Computed values

Compound; Theory; Remark; Result
gallium arsenide/Ge1−xSnx (x = 0.125) heterostructure grown on GaAs(110); HSE06 + spin-orbit coupling; -; "VBM of the first layer relative to the second layer -0.851 eV; theoretical E_g(first layer) 1.304 eV; theoretical E_g(second layer) 0.268 eV"
zinc oxide/MgxZn1−xO (x = 0.25) heterostructure grown on GaN(0001); HSE06 + spin-orbit coupling; this method failed a lab check: barrier for holes; VBM of the first layer relative to the second layer 0.225 eV
InAs0.1875P0.6875Sb0.125/In0.875Ga0.125As0.3125Sb0.6875 heterostructure grown on GaSb(001); HSE06 + spin-orbit coupling; a layer has next to no gap; "VBM of the first layer relative to the second layer -0.661 eV; theoretical E_g(first layer) 0.600 eV"
CdS1−xTex (x = 0.3125)/AlAs1−xSbx (x = 0.875) heterostructure grown on InAs(110); HSE06 + spin-orbit coupling; -; "VBM of the first layer relative to the second layer -0.910 eV; theoretical E_g(first layer) 1.282 eV; theoretical E_g(second layer) 1.487 eV"